Simulation summary

| Compound | Symmetry | Functional | Result |
|---|---|---|---|
| trigonal Sc2In3Ga3N8 | P3m1, No. 156 | DFT-PBEsol | unit cell volume (16 atoms) 217.5 Å³ |
| monoclinic Ga2InNSbAs | Cm, No. 8 | DFT-HSE06 | volume of the conventional unit cell 259.4 Å³; number of formula units Z 2 |